DFT results

* Ru$_{2}$Ti$_{3}$Zr [P4/mmm]: r²SCAN shear modulus 83.5 GPa, modulus of elasticity 213 GPa, Poisson ratio 0.28, calculated density 7.48 g/cc, K 158 GPa, elastic anisotropy index Aᵁ 0.28
* In$_{3}$Ti$_{4}$ [P6/mmm]: HSE softest optical mode frequency at q = 0 (negative if unstable) 60.14 cm-1
* VU$_{2}$K$_{3}$Te$_{6}$ [C2/m]: r²SCAN+rVV10 average partial charge on potassium by Bader partitioning 0.79 e, average partial charge on uranium by Bader partitioning 1.75 e, average partial charge on vanadium by Bader partitioning 1.14 e, average partial charge on tellurium by Bader partitioning -1.17 e
* Sr3Mg2As4 [C2/m]: r²SCAN+rVV10 imaginary part of the dielectric constant due to interband transitions at 3 eV 8.3, imaginary part of the dielectric constant due to interband transitions at 5 eV 9.2
* Ba2GaTaO6 [Fm-3m]: GW (G0W0@HSE06) calculated smallest direct gap 6.007 eV
* spinel CdIn2O4 [Fd-3m]: GGA-PBEsol softest optical mode frequency at q = 0 (negative if unstable) 82.33 cm-1
* RuCa$_{4}$N$_{4}$ [P$\bar{1}$]: r²SCAN second-order elastic constant C$_{24}$ -7.8 GPa, second-order elastic constant C$_{25}$ -1.7 GPa, second-order elastic constant C$_{26}$ -1.6 GPa, second-order elastic constant C$_{34}$ 6.6 GPa, second-order elastic constant C$_{35}$ 0.1 GPa, second-order elastic constant C$_{36}$ -10.3 GPa
* Ba2Ag2ZnO2Se2 [Cmce], electrons: HSE06 with spin–orbit coupling S (600 K, doping 1e+18 cm⁻³) -413 μV/K, S (600 K, doping 1e+19 cm⁻³) -222 μV/K, S (600 K, doping 1e+20 cm⁻³) -76 μV/K
* NbAcLiN$_{3}$ [C2/c]: r²SCAN number of electrons in occupied 2p states per N atom 4.1, centroid of the occupied N 2p PDOS (E$_{VBM}$ = 0) -2.25 eV
* BaGeOF$_{4}$ [Pbcm]: r²SCAN electron Fröhlich coupling constant 4.15, binding energy of the electron polaron 183 meV, polaron-renormalized electron effective mass 1.6 mₑ, hole Fröhlich coupling constant 11.6, ⟨ħω_LO⟩ 41 meV
* H$_{2}$MnAsO$_{5}$ [C2/c], neutral interstitial Li atom (Li$_{i}$), 36 atoms per supercell: CAM-B3LYP (remark: not the ground state; doubtful) calculated width of the largest electronic gap close to E$_{F}$ 3.426 eV
* W5Mo3 [Pm]: HSE mean density of states in a window of roughly ±0.2 eV centred on E$_{F}$ 0.299 states/eV per atom